{"formula": "Bi12TiO20", "sg": "I23", "case": "carriers: electrons", "xc": "HSE06 without spin-orbit coupling, over all directions", "electron effective mass [m₀]": 0.75}
{"formula": "GaSe(0001) [P63/mmc]/trigonal Si3N4(10-10)", "xc": "r2SCAN+rVV10 with HSE06 band edges", "ΔE_v (GaSe relative to Si3N4) [eV]": 0.21, "ΔE_c (GaSe relative to Si3N4) [eV]": -4.14}
{"formula": "ScHfTi", "sg": "Cmcm", "xc": "r²SCAN", "volume-normalised absorption cross-section of a small spherical particle in water over 400–700 nm [μm²/μm³]": 14, "volume-normalised absorption cross-section of a small spherical particle in water over 700–1350 nm [μm²/μm³]": 5.2}
{"formula": "NiSe (nickel monoselenide)", "sg": "P-3m1", "case": "two-dimensional crystal, 2-layer slab", "xc": "BEEF-vdW", "cleavage energy [J m⁻²]": 0.24}